Nb₃V₈Au (P3m1, No. 156) by r²SCAN => mean Bader charge on niobium atoms 0.51 e, mean Bader charge on vanadium atoms 0.01 e, mean Bader charge on gold atoms -1.57 e
ordered Mg₀.₅Zn₀.₅Ag (110) (Fm-3m, No. 225), t_film = 6.8 Å by HSE06 => calculated band-gap energy 0.0 eV
Cs2MgGe3Se8 (P212121), on the r2SCAN+rVV10 structure by G₀W₀@r2SCAN, plus r2SCAN's shift by spin-orbit coupling => calculated minimum direct energy gap 3.06 eV [experiment: band gap = 2.04 eV (orthorhombic)]
V3Se4S2 (P-6m2) by r2SCAN+rVV10 => mean Bader charge on vanadium atoms 1.41 e, mean Bader charge on selenium atoms -0.67 e, mean Bader charge on sulfur atoms -0.78 e
Ta₅WMo₆ (001) (Immm, No. 71), t_film = 6.8 Å by HSE06 => calculated band-gap energy 0.0 eV
V₄Mo₃Ru (P4/mmm, No. 123) by r²SCAN => ⟨ε2^inter⟩ (800–2500 nm) 47
KTl2AgF8 (Pmmm) by r²SCAN => atomic volume 15 Å³ per atom
RuCuAl4 (P4/mmm) by GGA-PBEsol => E_f -0.2 eV/atom